First-principles data

crystal & space group & theory & result \\
\hline
Ti11Rh4Pd9 & Cmmm & DFT-r2SCAN & cell volume per atom 15.4 A^3/atom \\
PtP₂(100) on a Te(10-10) substrate & - & r²SCAN+rVV10 with HSE06 band edges & valence band lineup (PtP₂ measured from Te) -0.596 eV; conduction band lineup (PtP₂ measured from Te) 0.749 eV \\
Li₃AtCl₂ & Imm2 & DFT-r2SCAN & electron DOS mass mde 0.41 m0; effective DOS Nc (T = 300 K) 6.5e+18 cm⁻³; energy separation to the next conduction band 1.49 eV; hole effective mass mh* 0.90 m0; valence band DOS mass 3.9 m0; effective density of states in the valence band at 300 K 2e+20 cm⁻³ \\
SrPt₂GaGe & P4/nmm & DFT-r2SCAN & bulk modulus K 107 GPa \\